Calculated properties

Formula	Space group	Method	Volume of the unit cell [Å³]	Number of formula units Z	Volume per atom [Å³]
ZnCdO₂	P-4m2, #115	DFT (PBEsol)	55.58	1	13.89